Within PBEsol+DMFT, La4CoBiSb in Amm2 is found to have an electronic specific heat coefficient of 13.888 mJ/(mol K²).
TiNiSi-type LaPtSn in Pnma was studied in DFT (r2SCAN), where its E_above_hull equals 14 meV/atom, its cohesive energy per atom equals 5.44 eV per atom, its DOS at the Fermi level equals 0.67 per eV per atom, its band-structure Sommerfeld coefficient γ_band equals 4.74 mJ/(mol K²), its density equals 10.37 g/cm³ and its formation energy per atom including spin-orbit coupling equals -1.132 eV per atom.
Within DFT (r2SCAN), tetragonal Mg₂Pt₉Ag in P4/mmm, no. 123 is found to have an E_above_hull of 20 meV/atom, a cohesive energy per atom of 5.21 eV per atom, a DOS at the Fermi level of 0.84 per eV per atom, a band-structure Sommerfeld coefficient γ_band of 23.8 mJ/(mol K²), a density of 17.26 g/cm³ and a formation energy per atom including spin-orbit coupling of -0.395 eV per atom.
monoclinic Ti₃Ta₂C₄ in C2/m, no. 12 was studied in DFT (r2SCAN), where its CV at 50 K equals 18.0 J/(mol K), its CV at 100 K equals 57.6 J/(mol K), its CV at 200 K equals 121.5 J/(mol K), its CV at 298 K equals 161.1 J/(mol K), its CV at 600 K equals 204.3 J/(mol K) and its CV at 1000 K equals 216.9 J/(mol K).
Within DFT (r2SCAN), orthorhombic CrCo₅Ir₆ in Immm, no. 71 is found to have an E_above_hull of 103 meV/atom, a cohesive energy per atom of 5.81 eV per atom, a DOS at the Fermi level of 1.04 per eV per atom, a band-structure Sommerfeld coefficient γ_band of 29.5 mJ/(mol K²), a density of 16.09 g/cm³ and a formation energy per atom including spin-orbit coupling of 0.006 eV per atom.
Within DFT (r2SCAN), tetragonal BaIrPdAs₂ in I4̄m2, no. 119 is found to have an E_above_hull of 92 meV/atom, a cohesive energy per atom of 4.52 eV per atom, a DOS at the Fermi level of 0.71 per eV per atom, a band-structure Sommerfeld coefficient γ_band of 8.35 mJ/(mol K²), a density of 8.79 g/cm³ and a formation energy per atom including spin-orbit coupling of -0.718 eV per atom.
Zr2Ti2C3 in C2/m was studied in PBEsol+DMFT at 600 K with a fixed double counting, where its minimum of the magnetic-ion character at the VBM and at the CBM (DMFT, 0 if gapless or if the gap is set by a wide band) equals 0.00 % and its electronic heat capacity coefficient by DMFT equals 7.42 mJ/(mol K²).
Within DFT (r2SCAN), cubic Lu₃SnC in Pm3̄m, no. 221 is found to have an E_above_hull of 0.0 meV/atom, a cohesive energy per atom of 5.54 eV per atom, a DOS at the Fermi level of 0.40 per eV per atom, a band-structure Sommerfeld coefficient γ_band of 4.75 mJ/(mol K²), a density of 10.31 g/cm³ and a formation energy per atom including spin-orbit coupling of -0.772 eV per atom.
Ag₃Sn with 1/6 of the Sn sublattice occupied by Sb was studied in DFT (r2SCAN), where its relative formation volume equals -5.49 %, its formation energy (E_form) equals -0.00421 eV/atom and its formation energy relative to competing phases equals 0.0080 eV/atom.
monoclinic Fe₃CuSb₈ in P2/m, no. 10 was studied in DFT (r2SCAN), where its E_above_hull equals 81 meV/atom, its cohesive energy per atom equals 3.11 eV per atom, its DOS at the Fermi level equals 0.35 per eV per atom, its band-structure Sommerfeld coefficient γ_band equals 10.0 mJ/(mol K²), its density equals 7.80 g/cm³ and its formation energy per atom including spin-orbit coupling equals 0.082 eV per atom.
Within a learned potential, harmonic, on a structure that the potential relaxed and DFT didn't, orthorhombic sodium tetrafluoroberyllate (Na2BeF4) in Fddd, no. 70 (element: Na) is found to have a first phononic band gap edge ratio from a machine-learned interatomic potential (upper/lower, 1 when there is no gap) of 1.07, an EZP (ML potential) of 61.7 meV/atom, a vibrational entropy at 298 K from a machine-learning potential of 158.2 J/(mol K), an average vibrational frequency of Na from a machine-learning potential of 197 1/cm and an rms displacement of Na along one axis at 298 K from a machine-learned potential of 0.123 angstrom.
Within DFT (r2SCAN), Fe4Co8Al3Si in R-3m is found to have an E_above_hull of 0.0 meV/atom, a cohesive energy per atom of 4.91 eV per atom, a DOS at the Fermi level of 0.17 per eV per atom, a band-structure Sommerfeld coefficient γ_band of 6.6 mJ/(mol K²) and a density of 7.43 g/cm³.
triclinic BaAu₆Ge₄ in P1, no. 1 was studied in DFT (r2SCAN), where its E_above_hull equals 102 meV/atom, its cohesive energy per atom equals 3.64 eV per atom, its DOS at the Fermi level equals 0.29 per eV per atom, its band-structure Sommerfeld coefficient γ_band equals 7.6 mJ/(mol K²), its density equals 11.18 g/cm³ and its formation energy per atom including spin-orbit coupling equals -0.188 eV per atom.
Within DFT (r2SCAN), MnCo3Al2 in P4/mmm is found to have a CV at 50 K of 12.0 J/(mol K), a CV at 100 K of 57.0 J/(mol K), a CV at 200 K of 111.6 J/(mol K), a CV at 298 K of 130.8 J/(mol K), a CV at 600 K of 144.6 J/(mol K) and a CV at 1000 K of 147.6 J/(mol K).
MgPdSn in P-62m was studied in DFT (r2SCAN), where its E_above_hull equals 31 meV/atom, its cohesive energy per atom equals 3.54 eV per atom, its DOS at the Fermi level equals 0.28 per eV per atom, its band-structure Sommerfeld coefficient γ_band equals 2.01 mJ/(mol K²), its density equals 7.31 g/cm³ and its formation energy per atom including spin-orbit coupling equals -0.516 eV per atom.
Within DFT (r2SCAN), triclinic In(SeO₃)F in P1̄, no. 2 is found to have a vibrational entropy S_vib at T = 50 K of 13.8 J/(mol K), a vibrational entropy S_vib at T = 100 K of 43.8 J/(mol K), a vibrational entropy S_vib at T = 200 K of 99.0 J/(mol K), a vibrational entropy S_vib at T = 298 K of 141.6 J/(mol K), a vibrational entropy S_vib at T = 600 K of 232.2 J/(mol K) and a vibrational entropy S_vib at T = 1000 K of 305.4 J/(mol K).
rhombohedral V₂Fe₃Ge₂ in R3m, no. 160 was studied in DFT (r2SCAN), where its CV at 50 K equals 16.1 J/(mol K), its CV at 100 K equals 71.4 J/(mol K), its CV at 200 K equals 134.4 J/(mol K), its CV at 298 K equals 154.7 J/(mol K), its CV at 600 K equals 169.4 J/(mol K) and its CV at 1000 K equals 172.9 J/(mol K).
Within DFT (r2SCAN), Cr3N in C2221 is found to have an E_above_hull of 162 meV/atom, a cohesive energy per atom of 4.08 eV per atom, a DOS at the Fermi level of 0.41 per eV per atom, a band-structure Sommerfeld coefficient γ_band of 3.84 mJ/(mol K²) and a density of 6.14 g/cm³.
Within DFT (r2SCAN), AgInSn in P1 is found to have an E_above_hull of 96 meV/atom, a cohesive energy per atom of 2.79 eV per atom, a DOS at the Fermi level of 0.33 per eV per atom, a band-structure Sommerfeld coefficient γ_band of 2.31 mJ/(mol K²), a density of 7.85 g/cm³ and a formation energy per atom including spin-orbit coupling of 0.056 eV per atom.
Within DFT (r2SCAN), orthorhombic VMoRuPt in Pmmm, no. 47 is found to have an E_above_hull of 61 meV/atom, a cohesive energy per atom of 5.87 eV per atom, a DOS at the Fermi level of 0.73 per eV per atom, a band-structure Sommerfeld coefficient γ_band of 6.88 mJ/(mol K²), a density of 12.89 g/cm³ and a formation energy per atom including spin-orbit coupling of -0.303 eV per atom.
rhombohedral Sc₃Ru₄Sb in R3̄m, no. 166 was studied in DFT (r2SCAN), where its E_above_hull equals 13 meV/atom, its cohesive energy per atom equals 5.58 eV per atom, its DOS at the Fermi level equals 0.59 per eV per atom, its band-structure Sommerfeld coefficient γ_band equals 11.04 mJ/(mol K²), its density equals 8.46 g/cm³ and its formation energy per atom including spin-orbit coupling equals -0.594 eV per atom.
Within DFT (r2SCAN), Pd6AuZn3 in P21/m is found to have an E_above_hull of 14 meV/atom, a cohesive energy per atom of 3.68 eV per atom, a DOS at the Fermi level of 0.28 per eV per atom, a band-structure Sommerfeld coefficient γ_band of 6.6 mJ/(mol K²), a density of 11.73 g/cm³ and a formation energy per atom including spin-orbit coupling of -0.433 eV per atom.
Within DFT (r2SCAN), trigonal HfNiPdAl in P3̄m1, no. 164 is found to have an E_above_hull of 14 meV/atom, a cohesive energy per atom of 5.41 eV per atom, a DOS at the Fermi level of 0.55 per eV per atom, a band-structure Sommerfeld coefficient γ_band of 5.20 mJ/(mol K²), a density of 9.90 g/cm³ and a formation energy per atom including spin-orbit coupling of -0.739 eV per atom.
Within PBEsol+DMFT, tetragonal MnCo₂Al₂Ga₂ in P4/mmm, no. 123 (2/2 SL) is found to have an electronic specific heat coefficient of 39.620 mJ/(mol K²).
monoclinic Sc₂Ti₂O₇ in C2/m, no. 12 was studied in DFT-PBEsol, where its αV/3 (300 K) equals 2.347 ×10⁻⁶ K⁻¹, its average Grüneisen parameter at 300 K equals 0.405, its heat capacity at constant pressure (300 K) equals 205.3 J/(mol K) and its S(298.15 K) equals 195.1 J/(mol K).
rhombohedral Sb₈S₉ in R3̄m, no. 166 was studied in r2SCAN+rVV10, where its E_above_hull equals 79 meV/atom, its cohesive energy per atom equals 3.15 eV per atom, its DOS at the Fermi level equals 0.03 per eV per atom, its band-structure Sommerfeld coefficient γ_band equals 1.0 mJ/(mol K²), its density equals 4.85 g/cm³ and its formation energy per atom including spin-orbit coupling equals -0.193 eV per atom.
Within r2SCAN+rVV10, monoclinic YMnTe₃ in P2₁/m, no. 11 is found to have an E_above_hull of 76 meV/atom, a cohesive energy per atom of 4.07 eV per atom, a DOS at the Fermi level of 0.33 per eV per atom, a band-structure Sommerfeld coefficient γ_band of 3.90 mJ/(mol K²), a density of 6.21 g/cm³ and a formation energy per atom including spin-orbit coupling of -0.998 eV per atom.
tetragonal Ag₂AlBS₄ in I4̄, no. 82 was studied in DFT (r2SCAN), where its vibrational entropy S_vib at T = 50 K equals 36.0 J/(mol K), its vibrational entropy S_vib at T = 100 K equals 84.0 J/(mol K), its vibrational entropy S_vib at T = 200 K equals 165.6 J/(mol K), its vibrational entropy S_vib at T = 298 K equals 228.0 J/(mol K), its vibrational entropy S_vib at T = 600 K equals 354.4 J/(mol K) and its vibrational entropy S_vib at T = 1000 K equals 452.8 J/(mol K).
Within DFT (r2SCAN), rhombohedral Ca₃NiPd₈ in R3̄m, no. 166 is found to have an E_above_hull of 28 meV/atom, a cohesive energy per atom of 4.17 eV per atom, a DOS at the Fermi level of 0.44 per eV per atom, a band-structure Sommerfeld coefficient γ_band of 12.5 mJ/(mol K²) and a density of 7.98 g/cm³.
VFe4Co3Be16 in P-43m (double counting: fixed, bands: r2scan, kelvin: 600) was studied in r2SCAN+DMFT at 600 K with a fixed double counting, where its minimum of the magnetic-ion character at the VBM and at the CBM (DMFT, 0 if gapless or if the gap is set by a wide band) equals 0.00 % and its electronic heat capacity coefficient by DMFT equals 72 mJ/(mol K²).
Within DFT (r2SCAN), zirconium-copper-nickel-tantalum metallic glass (53 at.% Zr, 20 at.% Cu, 16 at.% Ni and 11 at.% Ta) (remark: a learned potential made the glass) is found to have a vibrational entropy S_vib at 300 K of 4.57 k_B per atom and a zero-point energy of 26.0 meV/atom.
Within DFT (r2SCAN), trigonal YAg₂InO₄ in P3̄m1, no. 164 is found to have a CV at 50 K of 48.0 J/(mol K), a CV at 100 K of 85.6 J/(mol K), a CV at 200 K of 139.2 J/(mol K), a CV at 298 K of 165.6 J/(mol K), a CV at 600 K of 189.6 J/(mol K) and a CV at 1000 K of 196.0 J/(mol K).